First-principles data

PbRuTeO6 (P312) | r2SCAN | E_above_hull: 5 meV/atom | energy of cohesion: 4.35 eV atom⁻¹ | calculated density: 6.88 g/cm^3 | formation energy with SOC: -1.141 eV atom⁻¹